{"formula": "face-centered cubic silver", "xc": "PBE+D3(BJ)", "unit cell volume (4 atoms) [Å³]": 67.48}
{"formula": "Li2ThMoN4", "sg": "I-42m, No. 121", "xc": "r2SCAN", "unit cell volume (16 atoms) [Å³]": 193.8, "volume per atom [Å³]": 12.11}
{"formula": "Sc2ZnAl", "sg": "P4/mmm, No. 123", "xc": "r2SCAN", "unit cell volume (Z = 1) [Å³]": 75.63}
{"formula": "SnBr2 (tin(II) bromide)", "sg": "C2/m, No. 12", "xc": "rVV10", "unit cell volume (18 atoms) [Å³]": 576.7}
{"formula": "SrHgSiS4", "sg": "Ama2", "xc": "r2SCAN+rVV10", "unit cell volume (Z = 4) [Å³]": 667.2}
{"formula": "MnP-type platinum monogermanide", "sg": "Pnma, No. 62", "xc": "HSE12s+SOC", "unit cell volume [Å³]": 129.2, "number of atoms in the cell": 8}
{"formula": "Ba2TaO3(BO3)", "sg": "P21", "xc": "r2SCAN", "unit cell volume [Å³]": 298.4, "number of formula units Z": 2, "volume per atom [Å³]": 14.92}
{"formula": "HfGe2N4", "sg": "Pm, No. 6", "xc": "PBE", "unit cell volume [Å³]": 196.9, "number of atoms in the cell": 14}